r2SCAN run on Rb2Ga2O(BO3)2 in P21/c finished: distance to the convex hull = 0.0 meV/atom, cohesive energy = 5.36 eV/atom, mass per unit volume = 3.73 g/cm3
r2SCAN run on V4CaS8 in Cm finished: V_zz(Ca) = -1.86 ×10²¹ V/m², Ca quadrupolar asymmetry parameter η_Q = 0.27, Ca quadrupolar coupling constant C_Q (absolute value) = 1.83 MHz, highest zero-field quadrupole resonance frequency of the Ca nuclei = 0.389 MHz
PBEsol run on dichromium nitride in Pbcn finished: formation energy per atom = -0.53 eV/atom [lab value: Cr2N (P-31m): formation enthalpy = -125.52 kJ/mol (single crystal, 298.15 K, adopted from combustion calorimetry and nitrogen equilibrium pressures)]
r2SCAN+U run on CoCu2YSr2O7 in Fmmm finished: formation energy per atom = -2.24 eV/atom
r2SCAN run on Nb4TiC4 in I4/m finished: first-neighbor distance r(Nb–C) = 2.08 angstrom, first-neighbor distance r(Ti–C) = 2.18 angstrom
r2SCAN run on ZrCuCsS3 in Cmcm finished: m_e* = 0.91 mₑ
r2SCAN run on Mo3W2Nb4 in P-3m1 finished: lattice parameter along the a axis = 4.543 angstrom, c = 8.389 angstrom, mass per unit volume = 11.38 g/cm3, average nearest-neighbor distance = 2.742 angstrom
MACE-MPA-0 (machine-learned potential) run on cubic molybdenum monocarbide finished: K_0 = 342 GPa
PBEsol run on GaPdYLa in Amm2 finished: Voigt-Reuss-Hill Poisson ratio ν_VRH = 0.361, speed of sound (longitudinal, polycrystalline) = 3.796 km/s, transverse acoustic velocity v_T in polycrystalline form = 1.769 km/s, Debye characteristic temperature from elastic data = 205.3 K
r2SCAN+rVV10 run on Ag3La2CsS5 in Cmcm finished: computed VBM–CBM gap = 2.07 eV
r2SCAN+U run on Ce2RbCl6 in C2/c finished: distance to the convex hull = 0.0 meV/atom, mass per unit volume = 3.08 g/cm3
LDA run on C34H42N6NiS4 in P-1, at 0.5 gigapascals (remark: doubtful: the cell isn't fully relaxed) finished: computed minimum direct band gap = 0.598 eV
r2SCAN+rVV10 run on La6SbSe3S2 in C2/m finished: C44 = 78.7 GPa, C55 = 31.3 GPa, C66 = 25.1 GPa, C15 = 24.2 GPa, C25 = -13.2 GPa, C35 = -10.9 GPa
HISS run on (100)-oriented HfCa2O4 surface in Pbam, 5.7 Å thick film finished: CBM depth below vacuum = 2.90 eV
MACE-MPA-0 (machine-learned potential) run on AlFe7 in I4/mmm, biaxial ε_∥ = +1.2%, (001) plane finished: V/N = 12.0 A^3/atom
SOGGA run on ordered Al0.5In0.5P0.25As0.75 in C2/m, biaxial ε_∥ = +3.6%, (001) plane finished: density of states N(E) averaged over approximately E_F ± 0.2 eV = 0.397 states/eV per atom, E(ε) − E(0) = 21.33 meV/atom, mean in-plane stress (negative in compression) = 4.730 GPa
r2SCAN run on PtBa2 in Fm-3m finished: density of electronic states at ε_F = 0.57 per eV per atom
HSE06 run on sinoite (disilicon dinitride oxide), boron–carbon complex (B_Si–C_N) (remark: B_Si–C_N can rearrange into a lower defect) finished: metastable (1+/0) level relative to the valence band maximum = 1.00 eV, metastable donor ionization energy (1+/0) = 5.61 eV
RPBE run on CuSe3Br in Pmna (remark: it relaxed far from the starting structure) finished: computed VBM–CBM gap = 0.89 eV [lab value: CuSe3Br (phase not stated): optical gap = 2.0 eV (single crystal, 298 K, approximate value, spectral reflectance)]
r2SCAN run on AuCoS2 in R-3m finished: computed minimum direct band gap = 1.39 eV, computed fundamental gap including spin–orbit effects = 0.47 eV
r2SCAN+rVV10 run on platinum ditelluride monolayer/tungsten(100) interface (remark: the sheet didn't stay whole) finished: work of separation without relaxation = 3.12 J m⁻², interfacial separation d_int = 2.16 angstrom, WF of the contact = 4.20 eV, vacuum level with the sheet relative to that without it = 0.497 eV
r2SCAN run on BaCu2V2O8 in I-42d finished: root-mean-square displacement of barium along the c axis at 298 K = 0.100 angstrom, rms vibrational amplitude of barium in a direction perpendicular to c at 298 K = 0.097 angstrom, root-mean-square displacement of copper along the c axis at 298 K = 0.070 angstrom, rms vibrational amplitude of copper in a direction perpendicular to c at 298 K = 0.092 angstrom, root-mean-square displacement of vanadium along the c axis at 298 K = 0.074 angstrom, rms vibrational amplitude of vanadium in a direction perpendicular to c at 298 K = 0.076 angstrom
r2SCAN+U run on Cs2VOF4·H2O in C2/c finished: hole effective mass along the a axis = 36 mₑ
r2SCAN run on TiInSe2 in R3m finished: worst-axis ρ_0λ = 76.1 ×10⁻¹⁶ Ω m²
r2SCAN+rVV10 run on Cs5SbO4F2 in Amm2 finished: conduction-band density-of-states effective mass = 0.51 mₑ, effective DOS N_c (T = 300 K) = 9.2e+18 cm^-3, splitting between the lowest and second-lowest conduction bands = 1.44 eV, effective mass of holes = 3.4 mₑ, valence-band density-of-states effective mass = 8.0 mₑ, hole effective density of states (Nv) at 300 K = 5.7e+20 cm^-3
HSE06+BSE run on α-quartz GeO2 in P3121, +1.6% uniaxial strain along [1-100], other dimensions held finished: binding energy of the first direct exciton = 0.794 eV, refractive index n at 589 nm with electron-hole interaction = 1.838 [lab value: unstrained GeO2 (quartz, P3121): refractive index = 1.735]
r2SCAN run on SrRh2PdGa4 in R-3m finished: formation energy per atom = -0.63 eV/atom
r2SCAN run on Zn5Ag4Hf in P4/mmm finished: N(E_F) with SOC = 0.33 per eV per atom
r2SCAN run on La3RhZn in Fmmm finished: worst-axis ρ_0λ = 27.7 ×10⁻¹⁶ Ω m², transport spin polarization = -5 %
r2SCAN+rVV10 run on ZnAgCsI4 in P2_1/m finished: I 5p electron count per atom (filled states) = 5.6, barycentre of the filled part of the I 5p band referenced to the valence band edge E_v = -1.78 eV
r2SCAN run on Co2Fe in P4/mmm finished: ε″ (interband, 0.5 eV) = 30, ε″ (interband, 0.75 eV) = 23, ε″ (interband, 1 eV) = 19, ε″ (interband, 1.25 eV) = 11, ε″ (interband, 1.5 eV) = 12, ε″ (interband, 2 eV) = 15
r2SCAN + SOC run on GaSc3C in Pm-3m (remark: The undoped crystal's own electrons and holes change the coefficient by 10 μV/K or more up to 10²⁰ per cm³ at 300 K, up to 10²⁰ at 600 K and up to 10²¹ at 900 K, and the second set's often at heavier doping and lower temperature too. Those values, of which some even have their sign reversed, hang on the overlap, and on giving electrons and holes the same relaxation time. r2SCAN can close a real gap. HSE06 gives these bands no gap) finished: undoped electrical conductivity over relaxation time at 300 K = 9.5 ×10¹⁸ per Ω m s, undoped electrical conductivity over relaxation time at 600 K = 13 ×10¹⁸ per Ω m s, undoped electrical conductivity over relaxation time at 900 K = 18 ×10¹⁸ per Ω m s